Simulation summary

Compound & Space group & System & Functional & Remark & Result & lab value \\
\hline
S5 Sb2 Sr2 & Ima2 & - & r²SCAN+rVV10 & - & E_above_hull 115 meV atom⁻¹; cohesive energy 3.96 eV/atom; density 3.87 g/cc; formation energy with SOC -1.193 eV/atom & - \\
B6 Fe3 Sm4 & C2/m & - & r²SCAN & - & mean Bader charge on samarium atoms 1.17 e; mean Bader charge on iron atoms -0.38 e; mean Bader charge on boron atoms -0.59 e & - \\
VFe & Pm-3m & - & GGA-PBEsol & - & density 7.756 g/cc; mean nearest-neighbour (NN) spacing 2.458 Å; cell parameter a 2.838 Å; ⟨d$_{NN}$⟩ (Fe site, 8-fold coordination) 2.458 Å & a = 2.91 Å (CsCl type) \\
Hf3 Si4 Y2 & P2$_{1}$/c & - & r²SCAN & - & g(E$_{F}$) 0.61 per eV per atom & - \\
Ca2 Ge4 Nb3 & Pnma & - & r²SCAN & - & enthalpy of formation -0.56 eV/atom & - \\
Ba1 Ir1 O5 & P$\bar{1}$ & - & r²SCAN+rVV10 & - & bulk modulus 70 GPa & - \\
Ba1 Ga1 In2 & Amm2 & - & r²SCAN & - & g(E$_{F}$) 0.42 per eV per atom & - \\
C6H15BrN3NaO3 & P31c & - & r²SCAN+rVV10 and r²SCAN & - & elastic tensor component C$_{11}$ 45.1 GPa; elastic tensor component C$_{12}$ 16.7 GPa; elastic tensor component C$_{13}$ 13.9 GPa; elastic tensor component C$_{33}$ 33.0 GPa; elastic tensor component C$_{44}$ 10.9 GPa; elastic tensor component C$_{15}$ -2.7 GPa & - \\
Ti3Ge2 & P4/mbm & - & r²SCAN & - & bulk modulus 138 GPa & - \\
La1 P1 S1 & Pnma & 300 K & r²SCAN & - & κ$_{L}$ along a in a single 100 nm grain 3.4 W/mK; intragrain lattice thermal conductivity along b for a grain size of 100 nm 5.1 W/mK; c-axis lattice thermal conductivity of a single 100 nm grain 1.8 W/mK & - \\
Cu1 Si1 Zr2 & P2$_{1}$/m & - & r²SCAN & - & mean Zr Bader volume 15.6 Å³; mean Cu Bader volume 18.7 Å³; mean Si Bader volume 21.7 Å³ & - \\
Rb3TbHo2O6 & C2/m & - & r²SCAN & 4f levels left out & E_above_hull 2 meV atom⁻¹; density 6.86 g/cc & - \\